DFT results

Crystal	Space group	Case	Functional	Result
VTi3La2O10(001)	I-4m2	top layer TiO2, then O, La, O, O, Ti, O and V	DFT (r2SCAN)	WF 2.8 eV
InRh2Mg8	C2/m	-	DFT (r2SCAN)	reflectivity (450 nm) 69 %; reflectivity (550 nm) 69 %; reflectivity (633 nm) 72 %; reflectivity (650 nm) 72 %